{"formula": "copper germanium telluride (Cu2GeTe3)", "sg": "#157", "xc": "AM05", "volume per atom [Å³ per atom]": 26.6}
{"formula": "As2BGa", "sg": "#160", "case": "P = 5 GPa", "xc": "MACE-MPA-0 (machine-learned potential)", "volume per atom [Å³ per atom]": 17.6}
{"formula": "BiPt2Te3", "sg": "#164", "xc": "r2SCAN+rVV10", "volume per atom [Å³ per atom]": 25.4}
{"formula": "ZnInAsSe", "sg": "R3m", "xc": "PBEsol", "volume per atom [Å³ per atom]": 25.5}